Calculated properties

Task: estimate the r²SCAN result for CrMn3Ge (space group Cm).
Answer: magnetization M 0.00 μ_B/atom

Task: estimate the r²SCAN result for KBO2 (space group R-3c).
Answer: magnetization M 0.00 μ_B/atom

Task: estimate the GGA-PBEsol result for the hexagonal Mn3Sn (10-10) surface (space group P63/mmc) (film 4.6 angstroms in thickness) (remark: doubtful).
Answer: magnetization M 0.43 μ_B/atom

Task: estimate the GGA-PBEsol result for tetragonal Sr2MnSnO6 (space group I4/m) (+2.4% (001) biaxial strain).
Answer: magnetization M 0.30 μ_B/atom

Q: What does r²SCAN give for Ti3Sn (space group Pm-3m)?
A: The magnetization M is 1.00 μ_B/atom.

Q: What does r2SCAN+rVV10 give for monoclinic GeSb2Se7 (space group P21/c)?
A: The magnetization M is 0.00 μ_B/atom.

Task: estimate the r²SCAN result for orthorhombic YFeGeSi (space group Cmcm).
Answer: magnetization M 0.00 μ_B/atom

Task: estimate the TPSS result for tetragonal CdMnO3 (space group I4/mcm) (remark: not the ground state).
Answer: magnetization M 0.60 μ_B/atom